Computed values

At the HSE06 level, CuGeAsS (R3m) shows a formation energy of -0.28 eV/atom.